Computed values

DFT (r2SCAN) run on In3Au4Sb3 (No. 156) finished: elastic tensor component C11 = 97.6 GPa, elastic tensor component C12 = 70.5 GPa, elastic tensor component C13 = 63.0 GPa, elastic tensor component C33 = 118 GPa, elastic tensor component C44 = 9.3 GPa, elastic tensor component C14 = -5.4 GPa
r²SCAN+U run on NbCoCa2O6 (No. 14) finished: elastic tensor component C44 = 111 GPa, elastic tensor component C55 = 97.6 GPa, elastic tensor component C66 = 124 GPa, elastic tensor component C15 = -0.7 GPa, elastic tensor component C25 = -4.3 GPa, elastic tensor component C35 = 8.4 GPa
r²SCAN+U run on MoVSc2O6 (No. 146) finished: elastic tensor component C15 = -12.9 GPa
DFT (r2SCAN) run on YKSiS4 (No. 4) finished: elastic tensor component C11 = 77.2 GPa, elastic tensor component C12 = 14.8 GPa, elastic tensor component C13 = 12.2 GPa, elastic tensor component C22 = 70.4 GPa, elastic tensor component C23 = 9.2 GPa, elastic tensor component C33 = 40.0 GPa
DFT (r2SCAN) run on Mn2AgAu8 (C2/m) finished: elastic tensor component C44 = 42.8 GPa, elastic tensor component C55 = 21.7 GPa, elastic tensor component C66 = 43.3 GPa, elastic tensor component C15 = -3.2 GPa, elastic tensor component C25 = 3.3 GPa, elastic tensor component C35 = 1.5 GPa
DFT (r2SCAN) run on Sn2TiCa2O8 (No. 12) finished: elastic tensor component C46 = -5.2 GPa
r²SCAN+rVV10 run on C10H12O4S (No. 4) finished: elastic tensor component C46 = -2.4 GPa
DFT (r2SCAN) run on CoFeMg2Ge2 (No. 72) finished: elastic tensor component C44 = 47.1 GPa, elastic tensor component C55 = 50.5 GPa, elastic tensor component C66 = 45.2 GPa
DFT (r2SCAN) run on In6Sc5Y (No. 71) finished: elastic tensor component C44 = 57.8 GPa, elastic tensor component C55 = 16.0 GPa, elastic tensor component C66 = 58.6 GPa
DFT (r2SCAN) run on Hf2S3 (No. 12) finished: elastic tensor component C46 = 18.0 GPa
DFT (r2SCAN) run on Rh3Zr2Sc2 (No. 166) finished: elastic tensor component C11 = 205 GPa, elastic tensor component C12 = 97.1 GPa, elastic tensor component C13 = 99.2 GPa, elastic tensor component C33 = 159 GPa, elastic tensor component C44 = 66.7 GPa, elastic tensor component C14 = 24.8 GPa
DFT (r2SCAN) run on Pd5MgY4 (No. 123) finished: elastic tensor component C11 = 145 GPa, elastic tensor component C12 = 72.9 GPa, elastic tensor component C13 = 68.1 GPa, elastic tensor component C33 = 165 GPa, elastic tensor component C44 = 33.3 GPa, elastic tensor component C66 = 37.1 GPa
DFT (r2SCAN) run on CuAsO3 (No. 148) (remark: elastically unstable) finished: elastic tensor component C15 = -9.0 GPa
DFT (r2SCAN) run on Au4TiSc (No. 123) finished: elastic tensor component C11 = 176 GPa, elastic tensor component C12 = 146 GPa, elastic tensor component C13 = 109 GPa, elastic tensor component C33 = 263 GPa, elastic tensor component C44 = 56.7 GPa, elastic tensor component C66 = 106 GPa
DFT (r2SCAN) run on LaBa2O3 (No. 71) finished: elastic tensor component C11 = 162 GPa, elastic tensor component C12 = 53.5 GPa, elastic tensor component C13 = 61.2 GPa, elastic tensor component C22 = 151 GPa, elastic tensor component C23 = 56.7 GPa, elastic tensor component C33 = 141 GPa
DFT (r2SCAN) run on Sc2N (No. 141) finished: elastic tensor component C11 = 234 GPa, elastic tensor component C12 = 78.5 GPa, elastic tensor component C13 = 69.1 GPa, elastic tensor component C33 = 188 GPa, elastic tensor component C44 = 95.7 GPa, elastic tensor component C66 = 93.3 GPa
r²SCAN+rVV10 run on SeO2 (Cc) (remark: elastically unstable) finished: elastic tensor component C11 = 43.9 GPa, elastic tensor component C12 = 7.4 GPa, elastic tensor component C13 = 11.3 GPa, elastic tensor component C22 = 37.0 GPa, elastic tensor component C23 = 12.1 GPa, elastic tensor component C33 = 24.3 GPa
r²SCAN+U run on RuCoSr3O6 (No. 15) finished: elastic tensor component C11 = 200 GPa, elastic tensor component C12 = 81.3 GPa, elastic tensor component C13 = 75.0 GPa, elastic tensor component C22 = 201 GPa, elastic tensor component C23 = 76.5 GPa, elastic tensor component C33 = 161 GPa
DFT (r2SCAN) run on SnCoCuS4 (No. 74) finished: elastic tensor component C44 = 60.2 GPa, elastic tensor component C55 = 62.7 GPa, elastic tensor component C66 = 38.4 GPa
DFT (r2SCAN) run on GaZr4GeC2 (No. 187) finished: elastic tensor component C11 = 274 GPa, elastic tensor component C12 = 80.4 GPa, elastic tensor component C13 = 84.7 GPa, elastic tensor component C33 = 251 GPa, elastic tensor component C44 = 98.1 GPa
DFT (r2SCAN) run on In9Rh2Ba (No. 191) finished: elastic tensor component C11 = 114 GPa, elastic tensor component C12 = 57.3 GPa, elastic tensor component C13 = 38.0 GPa, elastic tensor component C33 = 90.7 GPa, elastic tensor component C44 = 37.9 GPa
DFT (r2SCAN) run on Y4Ga5Ge2 (P2/m) finished: elastic tensor component C44 = 65.6 GPa, elastic tensor component C55 = 24.1 GPa, elastic tensor component C66 = 62.4 GPa, elastic tensor component C15 = -8.5 GPa, elastic tensor component C25 = 5.3 GPa, elastic tensor component C35 = 1.9 GPa
r²SCAN+U run on MoLaO4 (No. 15) finished: elastic tensor component C46 = 2.6 GPa
DFT (r2SCAN) run on InPt2Sr2 (No. 71) finished: elastic tensor component C11 = 129 GPa, elastic tensor component C12 = 68.3 GPa, elastic tensor component C13 = 52.4 GPa, elastic tensor component C22 = 124 GPa, elastic tensor component C23 = 38.4 GPa, elastic tensor component C33 = 88.8 GPa
r²SCAN+rVV10 run on C20H38N2O8 (No. 2) finished: elastic tensor component C11 = 25.2 GPa, elastic tensor component C12 = 7.3 GPa, elastic tensor component C13 = 10.2 GPa, elastic tensor component C22 = 21.1 GPa, elastic tensor component C23 = 9.5 GPa, elastic tensor component C33 = 22.1 GPa
r²SCAN+U run on Co2As2O5 (No. 2) finished: elastic tensor component C44 = 25.8 GPa, elastic tensor component C55 = 26.2 GPa, elastic tensor component C66 = 32.0 GPa, elastic tensor component C14 = -10.7 GPa, elastic tensor component C15 = -0.1 GPa, elastic tensor component C16 = -2.6 GPa
DFT (r2SCAN) run on VNbGeC (No. 164) finished: elastic tensor component C11 = 292 GPa, elastic tensor component C12 = 135 GPa, elastic tensor component C13 = 151 GPa, elastic tensor component C33 = 291 GPa, elastic tensor component C44 = 159 GPa, elastic tensor component C14 = -11.4 GPa
DFT (r2SCAN) run on YbCoGe2 (Cmcm) finished: elastic tensor component C44 = 49.4 GPa, elastic tensor component C55 = 25.9 GPa, elastic tensor component C66 = 21.0 GPa
r²SCAN+U run on NiZn2SeO6 (No. 15) finished: elastic tensor component C46 = 5.8 GPa
DFT (r2SCAN) run on BaLaSn2 (Cmcm) finished: elastic tensor component C11 = 69.8 GPa, elastic tensor component C12 = 21.8 GPa, elastic tensor component C13 = 32.9 GPa, elastic tensor component C22 = 64.2 GPa, elastic tensor component C23 = 18.0 GPa, elastic tensor component C33 = 80.4 GPa
DFT (r2SCAN) run on Ru2ZnBa6O12 (No. 12) finished: elastic tensor component C46 = 0.2 GPa
DFT (r2SCAN) run on Au2CaSrAs2 (No. 164) finished: elastic tensor component C11 = 153 GPa, elastic tensor component C12 = 74.0 GPa, elastic tensor component C13 = 26.5 GPa, elastic tensor component C33 = 83.6 GPa, elastic tensor component C44 = 26.9 GPa, elastic tensor component C14 = 5.4 GPa